DFT results

Within PBE force theorem, mean field, PdMnTl2F6 [No. 123] (transition: Néel) is found to have a mean-field Néel temperature by the force theorem of 732 K.